{"compound": "LiBaGaP2(100) slab", "space_group": "C2/m", "system": "10.8 Å slab", "method": "HISS+SOC", "remark": "doubtful: it includes the strain energy of another functional's geometry", "surface energy [J m⁻²]": 0.95}
{"compound": "Ca2Pb", "space_group": "Pnma", "system": "(100) surface", "method": "r²SCAN", "surface energy [J m⁻²]": 0.64}
{"compound": "Na2CdS2(211) slab", "space_group": "Ibam", "method": "r2SCAN+rVV10", "surface energy [J m⁻²]": 0.47}
{"compound": "perovskite YGaO3(112) slab", "space_group": "Pnma", "method": "r2SCAN+rVV10", "surface energy [J m⁻²]": 1.68}